DFT results

TlCs2Br5 in Pnma, orthorhombic, (100) facet, terminated by Cs over 3 Br, from the bulk band edges | r²SCAN+rVV10 | surface ionization potential 6.03 eV
Na2Te2O5 in C2/c, (001) surface, ending in O over Te, Na, 2 O, O, Te, Na, 2 O, Na, Te, O, 2 O, Na, Te, O and TeO, from the bulk band edges | r2SCAN | surface ionization potential 5.49 eV
Ag2GeO3 in P212121, orthorhombic, (010) facet, terminated by Ag over O and AgGe, from the bulk band edges | r2SCAN | surface ionization potential 6.12 eV
GaCu2BSe4 in I-4, tetragonal, (101) facet, terminated by Se over Ga, from the bulk band edges | r2SCAN | surface ionization potential 5.05 eV
Al4SnO7 in Pmn21, (110) surface, ending in O over Sn, from the bulk band edges | r2SCAN | surface ionization potential 6.48 eV
BaSiAs2 in I-42d, tetragonal, (110) facet | r²SCAN+rVV10 | surface ionization potential 4.00 eV
α-quartz SiO2 in P3221, (01-11) surface | r2SCAN | surface ionization potential 8.31 eV [observed: SiO2 (amorphous): surface ionisation energy 9.4 eV]